Computed values

When KNa2Pb3Mg3In3Se12 in Imma is calculated with r²SCAN, the volume of the unit cell (96 atoms) is 2383 Å³ and the volume per atom is 24.82 Å³.
When the thorium osmium rhodium telluride Th₄OsRhTe₂ in P2/m, No. 10 is calculated with r2SCAN+rVV10, the volume of the unit cell (8 atoms) is 231.1 Å³.
We ran r²SCAN on SrBiSbO₆ in P312, No. 149 and found that its volume of the unit cell (9 atoms) is 137.4 Å³.
When Hf2Rh3 in I4/mmm is calculated with PET-OMAD-S (machine-learned potential), the volume of the unit cell (Z = 2) is 162.6 Å³.
We ran r2SCAN+rVV10 on Pb₂H₂Cl₄ in P2₁/c, No. 14 and found that its volume of the unit cell (16 atoms) is 413.8 Å³.
When B1 magnesium selenide is calculated with r2SCAN+rVV10, the volume of the unit cell is 162.3 Å³ and the number of atoms in the cell is 8.
We ran rev-vdW-DF2 on La2Pd6Sn in P-3m1 and found that its volume of the unit cell is 183.3 Å³ and its number of formula units Z is 1.
We ran vdW-DF3-opt2 on MoSTe in P-6m2, No. 187 and found that its volume of the unit cell (6 atoms) is 127.9 Å³.
We ran r2SCAN+rVV10 on mullite-type Bi₂Ga₄O₉ and found that its volume of the unit cell is 385.5 Å³ and its number of formula units Z is 2.
We ran rev-vdW-DF2 on the cadmium bismuth telluride CdBi₄Te₇ in P-3m1, No. 164 and found that its volume of the unit cell (Z = 1) is 403.0 Å³.
We ran GGA-PBEsol on WC (tungsten monocarbide) in P6₃/mmc, No. 194 and found that its volume of the unit cell (Z = 2) is 41.55 Å³.
When the beryllium vanadium nitride Be₂VN₃ in Cmc2₁, No. 36 is calculated with r²SCAN, the volume of the unit cell is 208.3 Å³, the number of atoms in the cell is 24 and the volume per atom is 8.680 Å³.
We ran GGA-PBEsol on the tantalum vanadium boride TaV₃B₄ in Pm, No. 6 and found that its volume of the unit cell is 76.22 Å³ and its number of formula units Z is 1.
When Cd₃Hg₃S₃TeSe₂ in P31m, No. 157 is calculated with Stillinger-Weber (force field), the volume of the unit cell is 327.0 Å³ and the number of atoms in the cell is 12.
When the lanthanum ruthenium silicide LaRu₂Si₂ in I4/mmm, No. 139 is calculated with GGA-PBE, the volume of the unit cell (Z = 2) is 179.7 Å³.
When Ce2O2Te in I4/mmm is calculated with MACE-MPA-0 (machine-learned potential), the volume of the unit cell (10 atoms) is 210.3 Å³.